Simulation summary

According to DFT-r2SCAN, HoAuPb (space group #216) has an E_f of -0.82 eV atom⁻¹.

According to r2SCAN with HSE06 band edges, a Cu atom occupying a Li lattice site in β-Li3PO4 (site 2a at 0 0.16 0, in the growth that favours it most) (remark: further charges may be stable) has a defect formation energy of the +2 charge state for E_F at the valence band edge of -2.27 eV, a defect formation energy of the +1 charge state for E_F at the valence band edge of -2.13 eV, a defect formation energy of the 0 charge state for E_F at the valence band edge of 0.45 eV, a defect formation energy of the -1 charge state for E_F at the valence band edge of 7.84 eV and a defect formation energy of the -2 charge state for E_F at the valence band edge of 15.08 eV.